With SevenNet-0 (machine-learned potential), we obtain for LaMn2O6 (space group P-31m) a lowest zone-center optical phonon frequency (negative if imaginary) of 111.8 cm-1. Calculations on NbNi4Ga intermetallic (space group No. 12) (-2% biaxial strain in the (010) plane) with r²SCAN yield a lowest zone-center optical phonon frequency (negative if imaginary) of 127.3 cm-1. With rVV10, we obtain for F (space group R-3m) (at 2 GPa) a lowest zone-center optical phonon frequency (negative if imaginary) of 64.66 cm-1. With LDA, we obtain for AgIn2AsS2 (space group No. 119) a lowest zone-center optical phonon frequency (negative if imaginary) of 37.76 cm-1. With r²SCAN, we obtain for Ge5Si3 (space group No. 6) a lowest zone-center optical phonon frequency (negative if imaginary) of 67.19 cm-1. With r²SCAN, we obtain for Ru2Al3 intermetallic (space group No. 139) (+2% uniaxial strain along [100], other dimensions held) a lowest zone-center optical phonon frequency (negative if imaginary) of 142.4 cm-1. Calculations on cesium rubidium potassium arsenide (CsRb3K2As2) (space group No. 156) (at 2 GPa) with r²SCAN yield a lowest zone-center optical phonon frequency (negative if imaginary) of 40.05 cm-1. With GGA-PBEsol, we obtain for HfTiRuZn intermetallic (space group No. 139) a lowest zone-center optical phonon frequency (negative if imaginary) of 104.2 cm-1.